r²SCAN+D3(BJ)+SOC gives MgTe [P3m1] a volume of the conventional unit cell of 398.4 Å³ and a number of atoms in the cell of 12.